First-principles data

DFT-r2SCAN gives TiPdCu in I4mm a unit cell volume of 85.20 Å³ and a number of formula units Z of 2.